CdSiS3 (space group R-3) by PBEsol+D3(BJ) -> unit cell volume (hexagonal axes, Z = 6) 542.3 Å³, volume per atom 18.08 Å³
NF3 (space group I-43m) by rev-vdW-DF2 -> unit cell volume 584.3 Å³, number of atoms in the cell 32, volume per atom 18.26 Å³
AgZnSH (space group R-3m) by PET-MAD-S 1.6 (machine-learned potential) -> unit cell volume (hexagonal axes) 369.7 Å³, number of formula units Z 6
Sc2Ti2BiSb (scandium titanium bismuth antimonide) (space group Cmcm) by MACE-MPA-0 (machine-learned potential) -> unit cell volume 516.7 Å³, number of atoms in the cell 24
Au-In compound AuIn4 (space group C2/m) by PBEsol -> unit cell volume (10 atoms) 239.7 Å³, volume per atom 23.97 Å³
In2ZnGeO6 (space group R-3) by SevenNet-l3i5 (machine-learned potential) -> unit cell volume (hexagonal axes) 349.2 Å³, number of formula units Z 3
SmKGeSe4 (space group P21) by r²SCAN+rVV10 -> unit cell volume 399.3 Å³, number of atoms in the cell 14, volume per atom 28.52 Å³
Y-Co-Ni-Sn compound Y2CoNi4Sn3 (space group P-4m2) by PBEsol -> unit cell volume (10 atoms) 175.4 Å³
BaHBr2 (space group P2/m) by r2SCAN -> unit cell volume 232.8 Å³, number of atoms in the cell 8
Mg2O3H3Cl (space group R-3m) by PBE -> unit cell volume (hexagonal axes) 612.9 Å³, number of atoms in the cell 54
ThMn12-type Be12Ti by r²SCAN0 -> unit cell volume 220.7 Å³, number of formula units Z 2, volume per atom 8.490 Å³
rutile MoO2 by r²SCAN+U -> unit cell volume (6 atoms) 69.36 Å³
zinc-blende LiI (space group F-43m) by SCAN -> unit cell volume 261.2 Å³, number of atoms in the cell 8
K2PtC2 (potassium platinum carbide) (space group P-3m1) by PET-OMat-S (machine-learned potential) -> unit cell volume 123.0 Å³, number of formula units Z 1
Li (space group I4/mmm) by HSEsol -> unit cell volume (2 atoms) 41.27 Å³, volume per atom 20.63 Å³
La4N3 (lanthanum nitride) (space group I4/mmm) by PBEsol -> unit cell volume 284.7 Å³, number of atoms in the cell 14, volume per atom 20.34 Å³